First-principles data

Ti<sub>4</sub>Bi<sub>2</sub>O<sub>11</sub> (space group C2/c, No. 15), Al atom occupying a Ti lattice site (AlTi) by the study of a defect (r2SCAN, against HSE06's band edges) → dopant defect formation energy with E<sub>F</sub> at the centre of the gap 0.47 eV